Computed values

crystal, functional, remark, valence offset (film less substrate) [eV], conduction offset (film less substrate) [eV]
P6₃/mmc MoSe₂(0001) grown on I4₁/a BaAu₂O₄(110), r²SCAN+rVV10 with HSE06 band edges, -, -0.119, -1.72
F4̄3m CdSe(110) grown on Pnnm CaCl₂(010), r²SCAN+rVV10 with HSE06 band edges, -, 2.54, -3.11
P6₃/mmc BN(0001) grown on F4̄3m BP(111)B, r²SCAN+rVV10 with HSE06 band edges, -, -0.969, 2.60
Cm AlGa₃N₄(010) [wurtzite (11-20)] grown on I4/m XeIF₇(001), r²SCAN+rVV10 with HSE06 band edges, -, 3.29, 2.33
"P4̄m2 AlInP₂(112) [zincblende (110)] grown on P4̄m2 Ga₂AsP(112) [zincblende (110)], coincidence cell 2", r²SCAN+rVV10 with HSE06 band edges, not checked against measurements, -0.47, -0.05
P2/c ZnWO₄(110) grown on Pm3̄m BaSnO₃(110), r²SCAN+rVV10 with HSE06 band edges, -, -0.289, 1.47
"I4₁/a BaWO₄(101) grown on I4/mmm Rb₂HgO₂(110), coincidence cell 2", r²SCAN+rVV10 with HSE06 band edges, -, -2.20, 0.625
P3̄m1 La₂O₃(0001) grown on I4₁/a SrMoO₄(112), r²SCAN+rVV10 with HSE06 band edges, -, 1.53, 1.62